{"formula": "trigonal CaZn₂As₂", "sg": "P3̄m1", "xc": "r²SCAN", "RMS displacement per Cartesian direction of Ca atoms at 0 K [pm]": 5.3, "RMS displacement per Cartesian direction of Ca atoms at room temperature [pm]": 9.9, "RMS displacement per Cartesian direction of Zn atoms at 0 K [pm]": 4.8, "RMS displacement per Cartesian direction of Zn atoms at room temperature [pm]": 10.6, "RMS displacement per Cartesian direction of As atoms at 0 K [pm]": 4.1, "RMS displacement per Cartesian direction of As atoms at room temperature [pm]": 8.8}
{"formula": "orthorhombic Y₂HfS₅", "sg": "Pnma", "xc": "r²SCAN", "RMS displacement per Cartesian direction of S atoms at 0 K [pm]": 4.9, "RMS displacement per Cartesian direction of S atoms at room temperature [pm]": 8.0, "RMS displacement per Cartesian direction of Y atoms at 0 K [pm]": 3.9, "RMS displacement per Cartesian direction of Y atoms at room temperature [pm]": 8.1, "RMS displacement per Cartesian direction of Hf atoms at 0 K [pm]": 3.1, "RMS displacement per Cartesian direction of Hf atoms at room temperature [pm]": 7.2}
{"formula": "ZnSnAsP", "sg": "I212121", "xc": "r²SCAN", "RMS displacement per Cartesian direction of P atoms at 0 K [pm]": 4.9, "RMS displacement per Cartesian direction of P atoms at room temperature [pm]": 9.0, "RMS displacement per Cartesian direction of Zn atoms at 0 K [pm]": 4.8, "RMS displacement per Cartesian direction of Zn atoms at room temperature [pm]": 10.5, "RMS displacement per Cartesian direction of As atoms at 0 K [pm]": 4.1, "RMS displacement per Cartesian direction of As atoms at room temperature [pm]": 9.1}